Calculated properties

YSe3O9 in #9 by r²SCAN => net moment 1.00 μB per formula unit
Mn12Ge5 (manganese germanide) in #155 by r²SCAN => net magnetic moment 14.02 μB per formula unit
TlCu4Se3 (thallium copper selenide) in #123 by r2SCAN+rVV10 => net magnetic moment per formula unit 0.00 μB
AuInS2 (gold indium sulfide) in #121 by r2SCAN+rVV10 => magnetic moment per formula unit 0.00 μB